First-principles data

a ZnTe(110) [F$\bar{4}$3m]/MgF$_{2}$(110) [P4$_{2}$/mnm] junction was studied in r²SCAN+rVV10, where its work of separation (WoS) equals 0.21 J m-2, its minimum atom–atom distance between film and substrate equals 2.29 angstrom and its interface dipole Δ equals 0.23 eV.

a ZnTe(110) [F$\bar{4}$3m]/LaYO$_{3}$(100) [Pnma] junction, coincidence cell 2 was studied in r²SCAN+rVV10, where its work of separation (WoS) equals 1.16 J m-2, its minimum atom–atom distance between film and substrate equals 1.92 angstrom and its interface dipole Δ equals 1.16 eV.

Within r²SCAN+rVV10, Fm-3m Cu(111) on P-3m1 SrMg2Sb2(0001), fit 2 (remark: this method failed a lab check: work of separation) is found to have a work of separation (WoS) of 1.43 J m-2.

Within r²SCAN+rVV10, Cu(111) bonded to β-YF3-type YF$_{3}$(001) (remark: this method failed a lab check: a work of adhesion's change between two substrates) is found to have an interfacial cleavage energy of 0.620 J m-2, a work of adhesion (capped at twice the metal surface energy) of 0.622 J m-2 and a θ$_{c}$ of 132 deg.

a ZrSiO$_{4}$(110) [I4$_{1}$/amd]/Te$_{2}$SO$_{7}$(010) [Pmn2$_{1}$] junction was studied in r²SCAN+rVV10, where its work of separation (WoS) equals 0.237 J m-2, its minimum atom–atom distance between film and substrate equals 2.50 angstrom and its interface dipole Δ equals 1.11 eV.

Within r²SCAN+rVV10, an InSb(111)A [F$\bar{4}$3m]/HfO$_{2}$(111) [Fm$\bar{3}$m] junction is found to have a work of separation (WoS) of 0.42 J m-2 and a minimum atom–atom distance between film and substrate of 2.39 angstrom.

Within r²SCAN+rVV10, a NdAlO$_{3}$(10$\bar{1}$4) [R$\bar{3}$c]/Si$_{3}$Ge(112) [P$\bar{4}$m2] [diamond structure (110)] junction is found to have a work of separation (WoS) of 1.87 J m-2, a minimum atom–atom distance between film and substrate of 1.75 angstrom and an interface dipole Δ of -1.72 eV.

Within r²SCAN+rVV10, a TlInSe$_{2}$(100) [I4/mcm]/ZnSe(111)A [F$\bar{4}$3m] junction is found to have a work of separation (WoS) of 0.680 J m-2, a minimum atom–atom distance between film and substrate of 2.41 angstrom and an interface dipole Δ of 0.651 eV.

an Al(111) [Fm$\bar{3}$m]/AlO$_{2}$H(100) [Pnma] junction, coincidence cell 2 was studied in r²SCAN+rVV10 (remark: this method failed a lab check: work of separation), where its work of separation (WoS) equals 0.287 J m-2.

Within r²SCAN+rVV10, a Sr$_{3}$V$_{2}$O$_{8}$(0001) [R$\bar{3}$m]/AlF$_{3}$(0001) [R$\bar{3}$c] junction is found to have a work of separation (WoS) of 0.243 J m-2, a minimum atom–atom distance between film and substrate of 2.72 angstrom and an interface dipole Δ of -0.138 eV.

Within r²SCAN+rVV10, a ZnGa$_{2}$S$_{4}$(100) [I$\bar{4}$]/Zn$_{2}$PN$_{3}$(100) [Cmc2$_{1}$] junction is found to have a work of separation (WoS) of 0.41 J m-2, a minimum atom–atom distance between film and substrate of 2.46 angstrom and an interface dipole Δ of -0.75 eV.

Within r²SCAN+rVV10, a Nb$_{2}$AlC(0001) [P6$_{3}$/mmc]/BeAl$_{2}$O$_{4}$(100) [Pnma] junction (remark: this method failed a lab check: work of separation) is found to have a work of separation (WoS) of 2.37 J m-2.

Within r²SCAN+rVV10, a ZrPtGe(001) [Pnma]/V$_{3}$Si(111) [Pm$\bar{3}$n] junction is found to have a work of separation (WoS) of 4.38 J m-2, a minimum atom–atom distance between film and substrate of 2.47 angstrom and a work function difference (ZrPtGe minus V$_{3}$Si) of 0.58 eV.

Within r²SCAN+rVV10, Pnnm OsSb2(110) on P21/m ZrS3(001) is found to have a work of separation (WoS) of 0.321 J m-2, a minimum atom–atom distance between film and substrate of 3.25 angstrom and an interface dipole Δ of -0.561 eV.

Within r²SCAN+rVV10, a LaS(100) [Fm$\bar{3}$m]/KErTe$_{2}$(10$\bar{1}$4) [R$\bar{3}$m] junction (remark: this method failed a lab check: work of separation) is found to have a work of separation (WoS) of 0.58 J m-2.

R-3 CrGeTe3(0001) on P-3m1 ZrSe2(0001) was studied in r²SCAN+rVV10, where its work of separation (WoS) equals 0.331 J m-2, its minimum atom–atom distance between film and substrate equals 3.89 angstrom and its interface dipole Δ equals -0.624 eV.

a TiAlN$_{2}$(001) [P4/mmm] [rock salt (100)]/HfN(100) [Fm$\bar{3}$m] junction was studied in r²SCAN+rVV10, where its work of separation (WoS) equals 1.63 J m-2, its minimum atom–atom distance between film and substrate equals 2.16 angstrom and its work function difference (TiAlN$_{2}$ minus HfN) equals -0.57 eV.

a HoRh(110) [Pm$\bar{3}$m]/RbCl(100) [Fm$\bar{3}$m] junction was studied in r²SCAN+rVV10 (remark: this method failed a lab check: work of separation), where its work of separation (WoS) equals 0.430 J m-2.

a RbIO$_{3}$(11$\bar{2}$0) [R3m]/ScVO$_{4}$(100) [I4$_{1}$/amd] junction was studied in r²SCAN+rVV10, where its work of separation (WoS) equals 0.907 J m-2, its minimum atom–atom distance between film and substrate equals 2.18 angstrom and its interface dipole Δ equals -1.43 eV.

a HfIr$_{3}$(110) [Pm$\bar{3}$m]/AlGaAs$_{2}$(100) [P$\bar{4}$m2] [zincblende (110)] junction was studied in r²SCAN+rVV10 (remark: this method failed a lab check: work of separation), where its work of separation (WoS) equals 3.76 J m-2.

a PdSb$_{2}$(100) [Pa$\bar{3}$]/Al(100) [Fm$\bar{3}$m] junction was studied in r²SCAN+rVV10, where its work of separation (WoS) equals 1.44 J m-2, its minimum atom–atom distance between film and substrate equals 2.56 angstrom and its work function difference (PdSb$_{2}$ minus Al) equals 0.471 eV.

Within r²SCAN+rVV10, a MoO$_{2}$(100) [P4$_{2}$/mnm]/ZnWO$_{4}$(010) [P2/c] junction (remark: this method failed a lab check: work of separation) is found to have a work of separation (WoS) of 0.90 J m-2.

Within r²SCAN+rVV10, Pm-3m NdB6(111) on Cmc21 Si2N2O(010) (remark: this method failed a lab check: work of separation) is found to have a work of separation (WoS) of 2.09 J m-2.

a Bi$_{2}$Te$_{3}$(0001) [R$\bar{3}$m]/AlSb(111)B [F$\bar{4}$3m] junction was studied in r²SCAN+rVV10, where its work of separation (WoS) equals 0.34 J m-2 and its minimum atom–atom distance between film and substrate equals 2.70 angstrom.

a WSi$_{2}$(001) [I4/mmm]/IrO$_{2}$(110) [P4$_{2}$/mnm] junction was studied in r²SCAN+rVV10, where its work of separation (WoS) equals 4.33 J m-2, its minimum atom–atom distance between film and substrate equals 1.64 angstrom and its work function difference (WSi$_{2}$ minus IrO$_{2}$) equals -1.38 eV.

a MgO$_{2}$H$_{2}$(0001) [P$\bar{3}$m1]/SrMg$_{2}$Bi$_{2}$(0001) [P$\bar{3}$m1] junction was studied in r²SCAN+rVV10, where its work of separation (WoS) equals 0.539 J m-2, its minimum atom–atom distance between film and substrate equals 2.14 angstrom and its interface dipole Δ equals -2.98 eV.

a SrMoO$_{4}$(001) [I4$_{1}$/a]/SrMg$_{2}$As$_{2}$(0001) [P$\bar{3}$m1] junction was studied in r²SCAN+rVV10, where its work of separation (WoS) equals 0.918 J m-2, its minimum atom–atom distance between film and substrate equals 1.98 angstrom and its interface dipole Δ equals -0.186 eV.

Within r²SCAN+rVV10, a Mo(110) [Im$\bar{3}$m]/W(110) [Im$\bar{3}$m] junction, coincidence cell 2 is found to have a work of separation (WoS) of 6.49 J m-2, a minimum atom–atom distance between film and substrate of 2.72 angstrom and a work function difference (Mo minus W) of -0.320 eV.

Within r²SCAN+rVV10, a HfSi$_{2}$(010) [Cmcm]/SrY$_{2}$O$_{4}$(001) [Pnma] junction (remark: this method failed a lab check: work of separation) is found to have a work of separation (WoS) of 1.50 J m-2.

Pm-3m NiAl(110) on I-42d MgGeP2(101) was studied in r²SCAN+rVV10 (remark: this method failed a lab check: work of separation), where its work of separation (WoS) equals 1.50 J m-2.

a Co$_{3}$O$_{4}$(100) [Fd$\bar{3}$m]/NdSF(001) [P4/nmm] junction was studied in r²SCAN+rVV10, where its work of separation (WoS) equals 2.18 J m-2, its minimum atom–atom distance between film and substrate equals 2.25 angstrom and its interface dipole Δ equals 0.39 eV.

Within r²SCAN+rVV10, a Ba$_{5}$Ta$_{4}$O$_{15}$(0001) [P$\bar{3}$m1]/Ca$_{2}$SnO$_{4}$(010) [Pbam] junction is found to have a work of separation (WoS) of 1.03 J m-2, a minimum atom–atom distance between film and substrate of 2.21 angstrom and an interface dipole Δ of -1.14 eV.